Crystal; Symmetry; Functional; Result
orthorhombic CsGaTeS; Immm; DFT (r2SCAN); "cell volume V 595.0 Å³; number of formula units Z 4; volume per atom 37.19 Å³"
orthorhombic BaCl2; Pnma; PET-MAD-S 1.6 (machine-learned potential); cell volume V (Z = 4) 355.8 Å³